DFT results

Task: estimate the DFT (PBEsol) result for rhombohedral SnGeSTe (space group R3m, no. 160).
Answer: cell volume V (hexagonal axes, 12 atoms) 300.7 Å³